PBEsol+DMFT gives Os₃RuTa₁₂ (space group I4/mmm) a Sommerfeld coefficient γ of 15.31 mJ/(mol K²).
PBEsol+DMFT gives ordered Hf₀.₅Ti₀.₅Li (space group P4mm) a Sommerfeld coefficient γ of 3.628 mJ/(mol K²).
PBEsol+DMFT predicts that CoGeRhTi (space group R3m) (under biaxial strain of -0.8% in the (0001) plane) has a Sommerfeld coefficient γ of 36.476 mJ/(mol K²).
DFT (r2SCAN) gives Ni₂W (space group P6/mmm) a softest optical mode frequency at q = 0 (negative if unstable) of 91.13 1/cm, a coefficient of linear expansion at room temperature averaged over the three principal axes of 7.911 ppm/K, a linear thermal expansion coefficient perpendicular to the c axis at room temperature of 8.317 ppm/K, a linear thermal expansivity along c at room temperature of 7.101 ppm/K, a Gruneisen gamma at room temperature of 2.024 and a constant-pressure heat capacity at room temperature of 71.55 J/(mol K).
r2SCAN+rVV10 predicts that As₂BaBi₂ (space group R-3m) has an E_hull of 113 meV/atom, a crystal binding energy relative to isolated atoms of 3.17 eV per atom, a N(EF) of 0.29 per eV per atom, an unrenormalised electronic heat capacity coefficient of 3.45 mJ/(mol K²), a mass density of 7.41 g/cm3 and a heat of formation with spin-orbit effects included of -0.461 eV per atom.
DFT (r2SCAN) gives IrAl3 (space group P42/mnm) an E_hull of 133 meV/atom, a crystal binding energy relative to isolated atoms of 5.08 eV per atom, a N(EF) of 0.06 per eV per atom, an unrenormalised electronic heat capacity coefficient of 0.56 mJ/(mol K²), a mass density of 6.62 g/cm3 and a heat of formation with spin-orbit effects included of -0.596 eV per atom.
DFT (r2SCAN) predicts that Mg₃PdSr (space group Pm-3m) has an E_hull of 73 meV/atom, a crystal binding energy relative to isolated atoms of 2.50 eV per atom, a N(EF) of 0.61 per eV per atom, an unrenormalised electronic heat capacity coefficient of 7.20 mJ/(mol K²) and a mass density of 3.33 g/cm3.
r2SCAN, harmonic, at constant volume gives Ca7YPd8 (space group Pm-3m) a constant-volume heat capacity at 298 K (r2SCAN, harmonic approximation) of 386 J/(mol K).
DFT (r2SCAN) predicts that LaMg2Ga2 (space group I4/mmm) has an E_hull of 0.0 meV/atom, a crystal binding energy relative to isolated atoms of 3.13 eV per atom, a N(EF) of 0.33 per eV per atom, an unrenormalised electronic heat capacity coefficient of 3.85 mJ/(mol K²) and a mass density of 4.74 g/cm3.
DFT (r2SCAN) predicts that NbPt₆Zn (space group P4/mmm) has an E_hull of 0.0 meV/atom, a crystal binding energy relative to isolated atoms of 5.86 eV per atom, a N(EF) of 0.50 per eV per atom, an unrenormalised electronic heat capacity coefficient of 9.36 mJ/(mol K²), a mass density of 18.14 g/cm3 and a heat of formation with spin-orbit effects included of -0.584 eV per atom.
PBEsol+DMFT predicts that CoNb₅ (space group P4/mmm) has a Sommerfeld coefficient γ of 17.328 mJ/(mol K²).
DFT (r2SCAN) predicts that LaScGe (space group I4/mmm) has a phonon entropy at 50 K of 13.2 J/(mol K), a phonon entropy at 100 K of 42.6 J/(mol K), a phonon entropy at 200 K of 86.4 J/(mol K), a phonon entropy at 298 K of 114.6 J/(mol K), a phonon entropy at 600 K of 165.9 J/(mol K) and a phonon entropy at 1000 K of 204.0 J/(mol K).
r2SCAN+rVV10 gives AsLaSe (space group I4/mmm) an E_hull of 64 meV/atom, a crystal binding energy relative to isolated atoms of 5.08 eV per atom, a N(EF) of 0.14 per eV per atom, an unrenormalised electronic heat capacity coefficient of 1.02 mJ/(mol K²) and a mass density of 6.45 g/cm3.
DFT (r2SCAN) predicts that AgAl₅Pd₄ (space group P4/mmm) has an E_hull of 51 meV/atom, a crystal binding energy relative to isolated atoms of 4.44 eV per atom, a N(EF) of 0.26 per eV per atom, an unrenormalised electronic heat capacity coefficient of 6.2 mJ/(mol K²) and a mass density of 7.62 g/cm3.
r2SCAN, harmonic, at constant volume predicts that C₂Sc₂Ta (space group P-3m1) has a constant-volume heat capacity at 298 K (r2SCAN, harmonic approximation) of 95.0 J/(mol K).
DFT (r2SCAN) predicts that Ba₂O₆SrU (space group P2₁/c) has a heat capacity Cv at 50 K of 61 J/(mol K), a heat capacity Cv at 100 K of 122 J/(mol K), a heat capacity Cv at 200 K of 187 J/(mol K), a heat capacity Cv at 298 K of 214 J/(mol K), a heat capacity Cv at 600 K of 239 J/(mol K) and a heat capacity Cv at 1000 K of 246 J/(mol K).
DFT (r2SCAN) predicts that AgAu₅La₆ (space group Immm) has an E_hull of 50 meV/atom, a crystal binding energy relative to isolated atoms of 4.38 eV per atom, a N(EF) of 0.79 per eV per atom, an unrenormalised electronic heat capacity coefficient of 22.3 mJ/(mol K²), a mass density of 9.88 g/cm3 and a heat of formation with spin-orbit effects included of -0.761 eV per atom.
DFT (r2SCAN) gives Mn3FeNi12 (space group P4/mmm) an E_hull of 0.0 meV/atom, a crystal binding energy relative to isolated atoms of 4.58 eV per atom, a N(EF) of 0.40 per eV per atom, an unrenormalised electronic heat capacity coefficient of 15.0 mJ/(mol K²) and a mass density of 8.66 g/cm3.
r2SCAN+rVV10 predicts that InNSr₄ (space group Cmcm) has an E_hull of 24 meV/atom, a crystal binding energy relative to isolated atoms of 3.11 eV per atom, a N(EF) of 0.50 per eV per atom, an unrenormalised electronic heat capacity coefficient of 7.02 mJ/(mol K²) and a mass density of 4.06 g/cm3.
DFT (r2SCAN) predicts that GaGd₃O (space group Pm-3m) has an E_hull of 55 meV/atom, a crystal binding energy relative to isolated atoms of 5.03 eV per atom, a N(EF) of 0.41 per eV per atom, an unrenormalised electronic heat capacity coefficient of 4.90 mJ/(mol K²) and a mass density of 8.61 g/cm3.
DFT (r2SCAN) predicts that Ca₃Pd₄Y (space group P4/mmm) has an E_hull of 2 meV/atom, a crystal binding energy relative to isolated atoms of 4.08 eV per atom, a N(EF) of 0.33 per eV per atom, an unrenormalised electronic heat capacity coefficient of 6.24 mJ/(mol K²) and a mass density of 6.10 g/cm3.
r2SCAN+U predicts that Ba₂FeO₆Zr (space group Fm-3m) has an E_hull of 48 meV/atom, a N(EF) of 0.14 per eV per atom, an unrenormalised electronic heat capacity coefficient of 3.4 mJ/(mol K²) and a mass density of 6.34 g/cm3.
PBEsol+DMFT predicts that AgCu₄Nb (space group F-43m) has a Sommerfeld coefficient γ of 6.258 mJ/(mol K²).
r2SCAN+rVV10 gives amorphous Hf54Al46 oxynitride with 44% N (remark: a learned potential made the glass) a vibrational entropy at 300 K of 2.10 k_B per atom and a vibrational zero-point energy of 78.0 meV/atom.